Computed values

We ran r2SCAN on TiSr2SiO6 in P-1, #2 and found that its cell volume per atom is 14.7 A^3/atom.

When NbMgO3 in P-1, #2 is calculated with HSE06, the calculated direct gap Eg^dir is 1.88 eV and the calculated band gap including spin-orbit coupling is 1.70 eV.

When Zr5P2Te4 in R-3m is calculated with r²SCAN+rVV10, the nearest-neighbour Zr–P distance is 2.59 angstrom and the nearest-neighbour Zr–Te distance is 2.91 angstrom.

When the (100) surface of Zr2Ni2Sn in P42/mnm (10.5 Å film) is calculated with HSEsol, the workfunction is 3.59 eV.

When SbOF3 in P212121, #19 is calculated with r2SCAN, the 2p orbital population per F atom (occupied states) is 5.6 and the normalized first moment of the occupied F 2p projected density of states about the VBM is -2.52 eV.

When Sc on Zr's site in monoclinic ZrO2 in P21/c is calculated with r²SCAN with HSE06 band edges, the number of unpaired spins in charge state 0 is 1 and the number of unpaired spins in charge state -1 is 0.00.

We ran r2SCAN on IrRu2YB in P4/mmm, #123 and found that its asymmetry parameter η of the B EFG tensor is 0.00.

We ran r²SCAN+U on NpBa3NaO6 in R-3c, #167 and found that its 2p orbital population per O atom (occupied states) is 5.0 and its normalized first moment of the occupied O 2p projected density of states about the VBM is -2.91 eV.

We ran r2SCAN on Zr5Te in C2/m, #12 and found that its D(EF) with spin-orbit interaction is 0.93 per eV per atom.

When I41/amd In2S3 (001)/I-42m Cu2HgGeS4 (001) is calculated with r²SCAN+rVV10, the interfacial work of separation is 0.634 J m-2, the shortest nearest-neighbor distance across the interface is 2.37 angstrom and the interfacial dipole energy is 0.252 eV.

When a sheet of ZrSn2Se6 in R-3 (3 layers) is calculated with r²SCAN+D3(BJ), the energy of cleavage is 0.32 J m-2.

We ran r²SCAN+U on FeAg2GdO4 in P-3m1, #164 and found that its 4d orbital population per Ag atom (occupied states) is 9.7, its normalized first moment of the occupied Ag 4d projected density of states about the VBM is -2.87 eV, its 5d orbital population per Gd atom (occupied states) is 1.3, its normalized first moment of the occupied Gd 5d projected density of states about the VBM is -3.25 eV, its 4f orbital population per Gd atom (occupied states) is 7.1 and its normalized first moment of the occupied Gd 4f projected density of states about the VBM is -2.42 eV.

We ran r2SCAN on RhAg3F8 in C222, #21 and found that its B/G is 3.51, its longitudinal speed of sound is 3.00 km/s, its shear sound velocity is 1.36 km/s, its average speed of sound is 1.54 km/s, its ΘD is 179 K and its amorphous limit of the lattice thermal conductivity is 0.49 W/(m K).

We ran HSE06 on a substitutional boron impurity at the aluminum site in a-Al28.57Mg14.29O57.14 (mean across sites) (remark: this method missed its lab check; a learned potential made the glass; only 2 of 6 sites gave a value) and found that its vertical trap level above the valence band edge for q = +1 → 0 is 2.51 eV and its vertical charge transition level below the CBM, charge +1 to 0 is 2.70 eV.

When PdTl2Se2 in Pm-3m, #221 is calculated with HSE06, the calculated direct gap Eg^dir is 0.72 eV, the calculated density is 7.94 g/cm^3 and the energy relative to competing phases is 92 meV/atom.

We ran r²SCAN and r²SCAN+rVV10 on Mo2WSe2S4 in P3m1, #156 and found that its high-frequency dielectric constant is 11.3, its ionic contribution to the dielectric constant is 0.10, its n is 3.37, its linear birefringence is 1.484, its below-gap reflectance is 0.294 and its electronic part of the polarisability (αel) is 32.4 Å³ per formula unit.

We ran r2SCAN on Mo2Nb2Ta in Cmcm, #63 and found that its D(EF) with spin-orbit interaction is 0.75 per eV per atom.

When Nb3TeBr3Cl4 in P3m1, #156 is calculated with HSE06, the calculated electronic band gap of a single layer is 1.70 eV.

When Fe3C-type Pt3Si is calculated with r2SCAN, the elastic constant C11 is 282 GPa, the elastic constant C12 is 201 GPa, the elastic constant C13 is 182 GPa, the elastic constant C22 is 316 GPa, the elastic constant C23 is 200 GPa and the elastic constant C33 is 247 GPa.

When C20H17NO2 in P1, #1 is calculated with HSE06, the calculated energy gap is 3.28 eV.

When In2Mg6Sr in P4/mmm, #123 is calculated with r2SCAN, the formation energy is -0.20 eV atom⁻¹.

We ran r2SCAN on Ga6Co6Y in Immm, #71 and found that its D(EF) is 0.48 per eV per atom.

We ran r2SCAN on UMg2Tl3S6 in C2/m, #12 and found that its distance to the convex hull is 0.0 meV/atom, its cohesive energy is 3.96 eV atom⁻¹, its calculated density is 6.29 g/cm^3 and its formation energy with SOC is -1.195 eV atom⁻¹.

When PbTlI3 in Cmcm, #63 is calculated with r²SCAN + spin-orbit coupling, the thermoelectric power of the undoped crystal at 900 K with density-of-states scattering is -911 uV/K.